Computed values

DFT-PBEsol gives SrLaCu2As2 (P-3m1) a bulk modulus of 78 GPa.
SevenNet-0 (machine-learned potential) predicts that V3NbO10 (P1, no. 1) has a bulk modulus of 14 GPa.
DFT-PBEsol gives CrNb4Si3 (I4/mcm, no. 140) a bulk modulus of 213 GPa.
PET-OMAD-S (machine-learned potential) gives Hg7S5Se2 (R3m, no. 160) a bulk modulus of 55 GPa.
r²SCANh predicts that CsCl-type thallium(I) chloride has a bulk modulus of 28 GPa. In experiments on TlCl (Pm-3m), the bulk modulus is 23.8 GPa.
DFT-r2SCAN gives Ta8Os (R-3) a bulk modulus of 222 GPa.
r²SCAN+rVV10 gives GaSbSe (P-3m1, no. 164) a bulk modulus of 27 GPa.
r²SCAN+rVV10 gives defect chalcopyrite Al2CdTe4 a bulk modulus of 33 GPa.
DFT-r2SCAN predicts that Zn9PdRu2 (P4/mmm, no. 123) has a bulk modulus of 147 GPa.
DFT-r2SCAN gives InMn2Ge (I4mm, no. 107) a bulk modulus of 72 GPa.
PET-MAD-S 1.6 (machine-learned potential) predicts that Al4Ba3 (Immm, no. 71) has a bulk modulus of 27 GPa.
DFT-r2SCAN gives V5Mo4 (I4/mmm) a bulk modulus of 228 GPa.
r²SCAN+rVV10 gives Ba3Sr2Bi3 (P63/mcm) a bulk modulus of 28 GPa.
DFT-r2SCAN predicts that Ruddlesden-Popper CoSr2O4 has a bulk modulus of 130 GPa.
DFT-r2SCAN predicts that HfTaV2Ge2 (P4mm) has a bulk modulus of 169 GPa.
MACE-MPA-0 (machine-learned potential) predicts that Al4AuMg (C2/m, no. 12) has a bulk modulus of 78 GPa.